Task: estimate the r²SCAN result for double perovskite ScCa2SbO6 (at 300 K).
Answer: wavenumber below which modes carry 50% of the heat in a polycrystal with 100 nm grains 95 cm-1 and wavenumber below which modes carry 90% of the heat in a polycrystal with 100 nm grains 267 cm-1